Computed values

We ran r2SCAN on the (10-11) face of Pd3S8 (R-3) (slab: large) and found that its hydrogen adsorption energy calculated with the r²SCAN functional is -0.39 eV, its ΔE_ads(OOH) at the r²SCAN level is 4.17 eV and its E_ads(H) − E_ads(OOH) (r²SCAN) is -4.56 eV.